cubic CrMnFe2 (space group F-43m)
functional: r2SCAN+SOC
spin magnetization: 1.17 T

K4P4O12·2H2O (space group P-1)
functional: DFT (r2SCAN)
hull distance: 30 meV/atom
crystal binding energy relative to isolated atoms: 4.66 eV atom⁻¹
ρ_calc: 2.30 g/cm^3
measured: K4P4O12(H2O)2 (amorphous): density = 2.264 g/cm³ (287.65 K)

Zn2(PO4)F (space group C2/c)
functional: DFT (r2SCAN)
shear modulus μ: 48.0 GPa
Young's modulus: 129 GPa
Poisson's ratio: 0.34
ρ_calc: 4.63 g/cm^3
bulk modulus: 132 GPa
universal anisotropy index (5G_V/G_R + K_V/K_R − 6): 0.29

double perovskite Sr2CoNbO6 (space group Fm-3m)
functional: r2SCAN+U
one-dimensional rms displacement of Sr atoms at 0 K: 0.040 Å
one-dimensional rms displacement of Co atoms at 0 K: 0.032 Å
one-dimensional rms displacement of Nb atoms at 0 K: 0.030 Å
one-dimensional rms displacement of O atoms at 0 K: 0.057 Å

orthorhombic BaNpS3 (space group Pnma)
functional: hybrid DFT (HSE06)
calculated bandgap: 2.11 eV

cubic Ta3Ir (space group Pm-3n)
functional: DFT (PBEsol)
ν_H: 0.285
longitudinal wave velocity of the polycrystalline aggregate: 4.894 km s⁻¹
polycrystalline shear wave velocity: 2.681 km s⁻¹
Debye temperature from elastic wave velocities: 348.1 K

Re(0001) on B-ended Mo2B(001) (CuAl2 structure)
functional: r2SCAN+rVV10
interface separation energy: 5.30 J m⁻²
adhesion work (no more than twice the surface energy of the metal): 5.30 J m⁻²
contact angle: 49 °
interlayer distance at the interface: 1.52 Å

β-zirconium oxide phosphate, electrons in the conduction band
functional: r2SCAN+SOC
Seebeck coefficient at 600 K and a carrier concentration of 1e+18 cm⁻³: -754 μV/K
Seebeck coefficient at 600 K and a carrier concentration of 1e+19 cm⁻³: -556 μV/K
Seebeck coefficient at 600 K and a carrier concentration of 1e+20 cm⁻³: -357 μV/K
Seebeck coefficient at 600 K and a carrier concentration of 1e+21 cm⁻³: -158 μV/K

Pd2AgCu3 (space group I4/mmm)
functional: DFT (PBEsol)
average volume per atom: 13.3 Å³ per atom

rhombohedral BaPtSn2 (space group R-3m)
functional: DFT (r2SCAN)
average Bader volume of Ba: 29.5 Å3
average Bader volume of Pt: 28.8 Å3
average Bader volume of Sn: 27.9 Å3

orthorhombic WNi2 (space group Immm), biaxially strained by +1% in the (001) plane
functional: SevenNet-0 (machine-learned potential)
lowest optical phonon frequency at Γ (imaginary shown as negative): 135.5 cm^-1

orthorhombic Cd3STe2 (space group Imm2)
functional: PBEsol+D3(BJ)
lowest optical phonon frequency at Γ (imaginary shown as negative): 28.24 cm^-1